Zn4SeS3 (#186), bands: hse06, direction: fastest, kelvin: 300, field: 100, length: 50 by ensemble Monte Carlo (on r2SCAN's valleys corrected by HSE06) => peak drift velocity v_p of electrons 1.88 10⁷ cm/s, field E at which electron v_d reaches 90% of v_max 43 kV/cm, electric field at peak electron drift velocity 56 kV/cm, drop in electron drift velocity from its peak to its value at twice the peak field 36 %, electron drift velocity at 100 kV/cm 1.32 10⁷ cm/s, ensemble-averaged electron energy at a field strength of 100 kV/cm 0.787 eV
PbSn3O8 (#21), bands: hse06, direction: fastest, kelvin: 300, field: 300, length: 50 by ensemble Monte Carlo (on r2SCAN's valleys corrected by HSE06) => peak drift velocity v_p of electrons 2.63 10⁷ cm/s, field E at which electron v_d reaches 90% of v_max 210 kV/cm, electron drift velocity at 300 kV/cm 2.63 10⁷ cm/s, ensemble-averaged electron energy at a field strength of 300 kV/cm 0.478 eV, electron ⟨v⟩ over the first 50 nm travelled at F = 300 kV/cm 2.69 10⁷ cm/s, μ_e along the field (Monte Carlo) 410 cm²/(V s)
LiBO2 (I-42d), bands: hse06, direction: fastest, kelvin: 300, field: 100, length: 50 by ensemble Monte Carlo (on r2SCAN's valleys corrected by HSE06) => peak drift velocity v_p of electrons 2.30 10⁷ cm/s, field E at which electron v_d reaches 90% of v_max 860 kV/cm, electric field at peak electron drift velocity 1200 kV/cm, drop in electron drift velocity from its peak to its value at twice the peak field 26 %, electron drift velocity at 100 kV/cm 1.03 10⁷ cm/s, ensemble-averaged electron energy at a field strength of 100 kV/cm 0.057 eV
perovskite SrGeO3 by ensemble Monte Carlo (on r2SCAN's valleys corrected by HSE06) (remark: with imaginary phonons left out) => peak drift velocity v_p of electrons 3.01 10⁷ cm/s, field E at which electron v_d reaches 90% of v_max 270 kV/cm, μ_e along the field (Monte Carlo) 450 cm²/(V s), ensemble-averaged electron energy at a field strength of 300 kV/cm 0.427 eV, electron ⟨v⟩ over the first 50 nm travelled at F = 300 kV/cm 2.69 10⁷ cm/s, electron drift velocity at 300 kV/cm 2.89 10⁷ cm/s